First-principles data

Formula & Symmetry & Functional & Remark & Result \\
\hline
RbAg(NO$_3$)$_2$ & P2$_1$/c & r²SCAN & - & unit cell volume 582.4 Å³; number of formula units Z 4 \\
Ba$_4$N$_2$HCl & R-3m & r²SCAN+rVV10 & - & cell volume (hexagonal axes, 24 atoms) 609.1 Å³; volume per atom 25.38 Å³ \\
Cu4Co2SiGeO10 & Cm & PBEsol & doubtful & unit cell volume (36 atoms) 408.6 Å³ \\
CaMnPtGe$_2$ & I-4m2 & r²SCAN & - & conventional cell volume 184.0 Å³; number of atoms in the cell 10 \\